Computed values

Al3MgLiH12 (P2_1/c) was studied in DFT-r2SCAN, where its electron band mass equals 1.50 m_e.
Within DFT-r2SCAN, NiPd2 (I4/mmm) is found to have a zz component of the Ni electric-field-gradient tensor in its principal axis system of 4.66 ×10²¹ V/m², a nickel electric field gradient (EFG) asymmetry parameter of 0.00, an abs(CQ) for Ni of 18.3 MHz, a highest ν_NQR(Ni) of 9.13 MHz, a zz component of the Pd electric-field-gradient tensor in its principal axis system of 0.50 ×10²¹ V/m² and a palladium electric field gradient (EFG) asymmetry parameter of 0.00.
Interstitial Cl in amorphous HfSiO4 (mean over sites) was studied in DFT-HSE06 (remark: this method missed its lab check; a learned potential made the glass; only 2 of 6 sites gave a value), where its -1 → 0 charge transition level above the valence band top, atoms fixed in the relaxed structure of charge state -1 equals 0.10 eV and its vertical transition level (-1 → 0), depth below the conduction band minimum equals 5.87 eV.
FeZr5Sb3 (P6_3/mcm) was studied in DFT-r2SCAN, where its total magnetic moment per atom equals 0.0 μB/atom.